Simulation summary

Calculations on FeCoSr4O8 (Cmmm) with r²SCAN+U yield an E_above_hull of 0.0 meV atom⁻¹ and a theoretical density of 5.35 g cm⁻³.

Calculations on TlGdPo2 (R-3m) with r²SCAN+rVV10 yield an E_above_hull of 0.0 meV atom⁻¹, a cohesive energy per atom of 3.85 eV per atom, a theoretical density of 8.83 g cm⁻³ and a formation enthalpy with spin-orbit coupling of -0.853 eV per atom.

With r²SCAN+rVV10, we obtain for ordered Rb2Se0.5S0.5 (R-3m) an E_above_hull of 4 meV atom⁻¹, a cohesive energy per atom of 2.76 eV per atom and a theoretical density of 3.12 g cm⁻³.

Calculations on KAgF3 (Pnma) with r²SCAN yield an E_above_hull of 0.0 meV atom⁻¹ and a theoretical density of 4.23 g cm⁻³.

With r²SCAN+rVV10, we obtain for HfCs4Te4 (I-42m) an E_above_hull of 32 meV atom⁻¹, a cohesive energy per atom of 3.46 eV per atom, a theoretical density of 4.52 g cm⁻³ and a formation enthalpy with spin-orbit coupling of -1.252 eV per atom.

Calculations on NaBBr3 (P2_1/c) with r²SCAN+rVV10 yield an E_above_hull of 44 meV atom⁻¹, a cohesive energy per atom of 3.37 eV per atom and a theoretical density of 3.75 g cm⁻³.

Calculations on C42H30N2O2 (P-1) with r²SCAN+rVV10 yield an E_above_hull of 259 meV atom⁻¹, a cohesive energy per atom of 5.33 eV per atom and a theoretical density of 1.39 g cm⁻³.

With r²SCAN+rVV10, we obtain for CsNa2GdBr6 (R3) an E_above_hull of 48 meV atom⁻¹, a cohesive energy per atom of 3.59 eV per atom and a theoretical density of 4.01 g cm⁻³.

With r²SCAN, we obtain for V2Bi4O11 (P1) an E_above_hull of 1 meV atom⁻¹, a cohesive energy per atom of 4.81 eV per atom, a theoretical density of 7.77 g cm⁻³ and a formation enthalpy with spin-orbit coupling of -1.771 eV per atom.

With r²SCAN, we obtain for Bi2EuO4Br (P4/mmm) an E_above_hull of 0.0 meV atom⁻¹, a cohesive energy per atom of 4.39 eV per atom, a theoretical density of 8.33 g cm⁻³ and a formation enthalpy with spin-orbit coupling of -1.857 eV per atom.

Calculations on Rb2Sb2Te3S (P1) with r²SCAN+rVV10 yield an E_above_hull of 33 meV atom⁻¹, a cohesive energy per atom of 2.87 eV per atom, a theoretical density of 4.40 g cm⁻³ and a formation enthalpy with spin-orbit coupling of -0.634 eV per atom.

With r²SCAN+U, we obtain for CsRb2NpF8 (I-4m2) an E_above_hull of 6 meV atom⁻¹ and a theoretical density of 4.76 g cm⁻³.